DFT results

Within PBE, cubic MnPdAgIn [F-43m] (remark: another spin order may be lower) is found to have a magnetic moment per formula unit of 4.08 μB.
orthorhombic CuMg14AlO16 [Pmmm] was studied in r2SCAN, where its net magnetic moment equals 0.00 μB/formula unit.
La2Ga3Ge [P-6m2] was studied in r2SCAN, where its magnetic moment equals 0.00 μB per formula unit.
rhombohedral Sr2IrCo [R3m] was studied in r2SCAN (remark: other calculations of this phase find no net moment), where its net moment equals 2.21 μB/formula unit.
monoclinic IrV3O9 [C2/c] was studied in r2SCAN+U+rVV10, where its net magnetic moment equals 0.00 μB/formula unit.
Within r2SCAN+rVV10, monoclinic C2Cl6 [C2/m] is found to have a total spin moment per formula unit of 0.00 μB.
MnPd5 [C2/m] was studied in r2SCAN+rVV10 (remark: not the ground state), where its total spin moment equals 5.60 μB per formula unit.
Within r2SCAN+rVV10, monoclinic GeWTe3 [C2/m] is found to have a total spin moment of 0.00 μB/formula unit.
Within r2SCAN, tetragonal Hg2MnAs2O9 [I4cm] (remark: another spin order may be lower) is found to have a total spin moment of 3.00 μB/formula unit.
Within HSEsol, monoclinic AgAlSeS [Cc] is found to have a magnetic moment of 0.00 μB/formula unit.
Within r2SCAN+rVV10, orthorhombic Ni4In [Imma] (remark: another spin order may be lower) is found to have a net moment of 1.51 μB/formula unit.
orthorhombic BPS4 [I222] was studied in rev-vdW-DF2, where its magnetic moment per formula unit equals 0.00 μB.
hexagonal LaTh2 [P6/mmm] was studied in PBE, where its net magnetic moment equals 0.00 μB per formula unit.
rhombohedral MnSO3 [R-3] was studied in r2SCAN+U, where its total magnetic moment per formula unit equals 0.00 μB.
Within B3LYP, perovskite GdMnO3 is found to have a net magnetic moment of 3.0 μB per formula unit.
Within r2SCAN+rVV10, orthorhombic Ra2MnAs2 [Ibam] is found to have a net magnetic moment of 0.00 μB per formula unit.
rhombohedral RhCo [R-3m] was studied in LDA, where its net moment equals 0.00 μB per formula unit.
Within HSE06, Rb2MnF6 [Fm-3m] is found to have a magnetic moment of 3.00 μB/formula unit.
Ni8RhGa [Cmmm] was studied in PBEsol, where its total spin moment per formula unit equals 4.67 μB.
monoclinic LuUF6 [P2_1/m] was studied in r2SCAN (remark: the magnetic order is undecided), where its net magnetic moment equals 3.00 μB per formula unit.
tetragonal Ag2CaO4 [I4_1/a] was studied in PBE, where its magnetic moment per formula unit equals 0.00 μB.
Within r2SCAN+rVV10, trigonal Ta3NbB4S2 [P3m1] is found to have a total spin moment of 0.67 μB per formula unit.
rhombohedral CsAuF6 [R-3m] was studied in r2SCAN, where its total magnetic moment equals 0.00 μB per formula unit.
trigonal MgAl2H8 [P-3m1] was studied in r2SCAN+rVV10, where its net magnetic moment equals 0.00 μB per formula unit.